Q: What does MACE-MPA-0 (machine-learned potential) give for LiLa2AuO2Se2 in P-4m2?
A: The cell volume is 155.3 Å³, the number of atoms in the cell is 8 and the volume per atom is 19.41 Å³.

Q: What does r²SCAN give for Y2Be2SiO7 in P-421m?
A: The cell volume is 252.2 Å³ and the number of formula units Z is 2.

Task: estimate the r2SCAN+rVV10 result for Tb₂TcIn in Fm-3m, #225.
Answer: cell volume (Z = 4) 366.4 Å³

Q: What does r²SCAN give for CrTiTe₄ in C2/m, #12?
A: The cell volume is 334.8 Å³ and the number of formula units Z is 2.

Task: estimate the r²SCAN result for CsRbPdBr5F in Imm2.
Answer: cell volume 575.8 Å³ and number of atoms in the cell 18

Q: What does r²SCAN give for NaLi₂Tl₃Cu₂In₂S₁₀ in C2, #5?
A: The cell volume is 937.2 Å³ and the number of atoms in the cell is 40.

Task: estimate the MACE-MPA-0 (machine-learned potential) result for MoP in P6₃/mmc, #194.
Answer: cell volume 56.77 Å³ and number of atoms in the cell 4

Q: What does TM give for Pb₂Be₂SSe₃ in P3m1, #156?
A: The cell volume (8 atoms) is 193.5 Å³ and the volume per atom is 24.19 Å³.

Task: estimate the LDA result for MgIn2Te4 in I4/m.
Answer: cell volume (14 atoms) 453.3 Å³

Task: estimate the GGA-PBEsol result for WC in P63mc.
Answer: cell volume 49.42 Å³ and number of formula units Z 2

Q: What does Hartree-Fock give for Ba2RhNbO6 in Fm-3m?
A: The cell volume (40 atoms) is 540.9 Å³.

Task: estimate the HSE12 result for Pt₂Cu₅Ag in I4/mmm, #139.
Answer: cell volume (16 atoms) 216.4 Å³ and volume per atom 13.52 Å³

Task: estimate the r2SCANh result for AgCuHgSnSe4 in I-4.
Answer: cell volume 420.0 Å³, number of formula units Z 2 and volume per atom 26.25 Å³

Task: estimate the r²SCAN result for HfAlSi in Cmcm, #63.
Answer: cell volume 196.9 Å³, number of atoms in the cell 12 and volume per atom 16.41 Å³

Q: What does GGA-PBEsol give for xenotime YPO4 in I41/amd?
A: The cell volume (Z = 4) is 284.6 Å³.

Q: What does r²SCAN give for Na₂BaSrSb₂ in P-4m2, #115?
A: The cell volume is 235.5 Å³ and the number of formula units Z is 1.

Q: What does r²SCAN give for Ti2Al3 in C2/m?
A: The cell volume is 160.9 Å³, the number of atoms in the cell is 10 and the volume per atom is 16.09 Å³.

Q: What does PET-OMAD-S (machine-learned potential) give for LaAu₃SnAl in P2/m, #10?
A: The cell volume (Z = 1) is 125.2 Å³.

Task: estimate the PBEsol+D3(BJ) result for RbKGeF₆ in P312, #149.
Answer: cell volume (9 atoms) 164.6 Å³

Q: What does r²SCAN give for TaSi₃C₄ in P3m1, #156?
A: The cell volume (Z = 1) is 90.36 Å³.

Task: estimate the r2SCAN-L result for C in Fd-3m.
Answer: cell volume (8 atoms) 45.28 Å³ and volume per atom 5.660 Å³

Task: estimate the PET-MAD-S 1.6+D3(BJ) (machine-learned potential) result for RbKNaSb in P-3m1, #164.
Answer: cell volume 308.0 Å³ and number of atoms in the cell 8

Task: estimate the r²SCAN result for AgIn₂AsS₂ in I-4m2, #119.
Answer: cell volume 310.9 Å³ and number of atoms in the cell 12

Task: estimate the GGA-PBEsol result for Ba2PoTe in P4/mmm.
Answer: cell volume 172.6 Å³ and number of formula units Z 1

Q: What does r²SCAN give for TlIO₃ in R3m, #160?
A: The cell volume (hexagonal axes, 15 atoms) is 278.4 Å³.

Task: estimate the HISS+SOC result for Pb₄S₃Se in Pmmm, #47.
Answer: cell volume 214.4 Å³ and number of atoms in the cell 8

Q: What does r2SCAN+rVV10 give for Mg2ZnAs2 in Fdd2?
A: The cell volume (Z = 8) is 834.8 Å³ and the volume per atom is 20.87 Å³.

Task: estimate the r2SCAN+rVV10 result for Tm₂TeS₂ in Immm, #71.
Answer: cell volume (10 atoms) 283.7 Å³

Q: What does r²SCAN give for FeSi in P6₃/mmc, #194?
A: The cell volume (4 atoms) is 63.47 Å³.

Task: estimate the r2SCAN+rVV10 result for CrSF in Pmmn, #59.
Answer: cell volume 91.92 Å³ and number of formula units Z 2

Task: estimate the r2SCAN+D3(BJ) result for Sn₄SSe₆Te in P3m1, #156.
Answer: cell volume 319.1 Å³, number of formula units Z 1 and volume per atom 26.59 Å³

Task: estimate the r²SCAN result for V₂Mn₃Ge in P6₃/mmc, #194.
Answer: cell volume (Z = 2) 166.2 Å³ and volume per atom 13.85 Å³